orthorhombic Mg₆Zn₆In (No. 71) by r²SCAN => interband part of Im ε(ω) at a photon energy of 0.5 eV 166, interband part of Im ε(ω) at a photon energy of 0.75 eV 103, interband part of Im ε(ω) at a photon energy of 1 eV 68, interband part of Im ε(ω) at a photon energy of 1.25 eV 47, interband part of Im ε(ω) at a photon energy of 1.5 eV 32, interband part of Im ε(ω) at a photon energy of 2 eV 15
trigonal Sr₂SF₂ (No. 164) by r²SCAN => ρ 3.94 g cm⁻³, formation energy with respect to competing phases 27 meV per atom, cohesive energy of the solid 5.16 eV/atom